DFT results

trigonal Mg2VO3 in P-3m1, temperature: 300 / Boltzmann equation in PET-OMat, on a structure that the potential relaxed and DFT didn't / mean lattice thermal conductivity at 300 K by the Boltzmann equation in a learned potential: 20.74 W/(m K) / lattice thermal conductivity in its best direction at 300 K by the Boltzmann equation in a learned potential: 22.22 W/(m K) / lattice thermal conductivity in its worst direction at 300 K by the Boltzmann equation in a learned potential: 17.78 W/(m K) / ratio of the best direction's lattice thermal conductivity to the worst's at 300 K by the Boltzmann equation in a learned potential: 1.25 / mean lattice thermal conductivity with one isotope of each element at 300 K by the Boltzmann equation in a learned potential: 21.79 W/(m K) / mean width of the phonons, as a share of their frequency, at 300 K by the Boltzmann equation in a learned potential: 0.99 %
Cu2Pa4O11 in C2221, temperature: 300 / Boltzmann equation in PET-MAD, on a structure that the potential relaxed and DFT didn't / mean lattice thermal conductivity at 300 K by the Boltzmann equation in a learned potential: 1.20 W/(m K) / lattice thermal conductivity in its best direction at 300 K by the Boltzmann equation in a learned potential: 1.31 W/(m K) / lattice thermal conductivity in its worst direction at 300 K by the Boltzmann equation in a learned potential: 1.04 W/(m K) / ratio of the best direction's lattice thermal conductivity to the worst's at 300 K by the Boltzmann equation in a learned potential: 1.26 / mean lattice thermal conductivity with one isotope of each element at 300 K by the Boltzmann equation in a learned potential: 1.20 W/(m K) / mean width of the phonons, as a share of their frequency, at 300 K by the Boltzmann equation in a learned potential: 4.49 %
monoclinic Al2O3 in C2/m, temperature: 300 / Boltzmann equation in PET-MAD, on a structure that the potential relaxed and DFT didn't / mean lattice thermal conductivity at 300 K by the Boltzmann equation in a learned potential: 36.22 W/(m K) / lattice thermal conductivity in its best direction at 300 K by the Boltzmann equation in a learned potential: 45.61 W/(m K) / lattice thermal conductivity in its worst direction at 300 K by the Boltzmann equation in a learned potential: 25.69 W/(m K) / ratio of the best direction's lattice thermal conductivity to the worst's at 300 K by the Boltzmann equation in a learned potential: 1.78 / mean lattice thermal conductivity with one isotope of each element at 300 K by the Boltzmann equation in a learned potential: 36.29 W/(m K) / mean width of the phonons, as a share of their frequency, at 300 K by the Boltzmann equation in a learned potential: 0.73 % [expt.: Al2O3 (corundum (sapphire), R-3c): thermal conductivity = 36 W/(m K) (298 K)]
rhombohedral Ba6Ni5O15 in R32, temperature: 300 / Boltzmann equation in PET-OMat, on a structure that the potential relaxed and DFT didn't / mean lattice thermal conductivity at 300 K by the Boltzmann equation in a learned potential: 1.45 W/(m K) / lattice thermal conductivity in its best direction at 300 K by the Boltzmann equation in a learned potential: 1.82 W/(m K) / lattice thermal conductivity in its worst direction at 300 K by the Boltzmann equation in a learned potential: 1.26 W/(m K) / ratio of the best direction's lattice thermal conductivity to the worst's at 300 K by the Boltzmann equation in a learned potential: 1.45 / mean lattice thermal conductivity with one isotope of each element at 300 K by the Boltzmann equation in a learned potential: 1.45 W/(m K) / mean width of the phonons, as a share of their frequency, at 300 K by the Boltzmann equation in a learned potential: 6.76 %